DFT results

1. ordered Hg₀.₂₅Cd₀.₇₅Te (P-43m), Te 3d5/2 core-level photoemission: HSE06 binding energy from the valence band top 568.91 eV
2. scheelite-type SrMoO₄, Mo 3d5/2 core-level photoemission: HSE06 binding energy from the valence band top 228.29 eV